Crystal, Space group, Method, Remark, Result
Rb2VBr4Cl2, I4/mmm, r2SCAN+rVV10, -, volume of the unit cell (Z = 2) 527.4 Å³
CuZn4O5, "R3m, rhombohedral", DFT (PBE), -, "conventional cell volume (hexagonal axes, Z = 3) 368.9 Å³"
Al4SnSiTe2, "I-4, tetragonal", hybrid DFT (HSE06), -, volume of the unit cell 451.3 Å³; number of formula units Z 2
CrS, P63/mmc, BLYP, not the ground state; doubtful, conventional cell volume (4 atoms) 67.74 Å³
Hf3CoNi2P3, Amm2, DFT (PBE), -, conventional cell volume 252.7 Å³; number of formula units Z 2; volume per atom 14.04 Å³
Y15Si9C, "P6_3mc, hexagonal", DFT (r2SCAN), -, volume of the conventional unit cell 1197 Å³; number of atoms in the cell 50
2H-GaSb, -, PW91, -, volume of the unit cell (4 atoms) 119.2 Å³
Sc2PbTe4, "Pnma, orthorhombic", DFT (PBE), -, unit-cell volume (Z = 4) 872.5 Å³; volume per atom 31.16 Å³
Mn2PbSb3O8, "Ama2, orthorhombic", PBE+U, -, unit cell volume 949.2 Å³; number of formula units Z 4
K3NaSn3Se8, "P4/nbm, tetragonal", SCAN, -, unit cell volume (Z = 2) 920.7 Å³
LuNi4Sn, "F-43m, cubic", CHGNet 0.3.0 (machine-learned potential), -, volume of the unit cell (Z = 4) 340.4 Å³; volume per atom 14.18 Å³
Rb3LaF6, "P2_1/c, monoclinic", DFT (r2SCAN), -, unit cell volume 445.4 Å³; number of atoms in the cell 20
Fe3RhIr, "Cmcm, orthorhombic", DFT (r2SCAN), -, unit cell volume 263.6 Å³; number of atoms in the cell 20
Ti2Co3Ag2, "R3m, rhombohedral", EAM (force field), -, conventional cell volume (hexagonal axes) 311.0 Å³; number of formula units Z 3
TaPd2Pt4, "C2/m, monoclinic", DFT (r2SCAN), -, cell volume V (Z = 2) 214.6 Å³
AlGaNAs, "Cm, monoclinic", DFT (r2SCAN), -, volume of the conventional unit cell 261.9 Å³; number of atoms in the cell 16
tetragonal AgInSe2, -, DFT (r2SCAN), -, conventional cell volume (16 atoms) 449.3 Å³; volume per atom 28.08 Å³
rock-salt ThC, "Fm-3m, cubic", DFT (r2SCAN), -, unit cell volume (Z = 4) 154.3 Å³
BaV2O6·H2O, "P2_12_12_1, orthorhombic", r2SCAN+rVV10, -, volume of the conventional unit cell (Z = 4) 627.4 Å³
SrCa2Zn5Ga4, "C2, monoclinic", DFT (PBEsol), -, unit cell volume (Z = 2) 453.1 Å³
Mo2PTe2, "R-3m, rhombohedral", r2SCAN+rVV10, -, "volume of the unit cell (hexagonal axes, 15 atoms) 335.6 Å³"
Cd3ZnSTe3, R3m, PET-OMat-S (machine-learned potential), -, conventional cell volume (hexagonal axes) 766.8 Å³; number of formula units Z 3
delafossite AgTaN2, -, HSE06+D3, -, "unit cell volume (hexagonal axes, 12 atoms) 156.7 Å³"
Co2Al2Cu, "R3m, rhombohedral", MACE-MPA-0 (machine-learned potential), -, "cell volume V (hexagonal axes, 15 atoms) 183.6 Å³; volume per atom 12.24 Å³"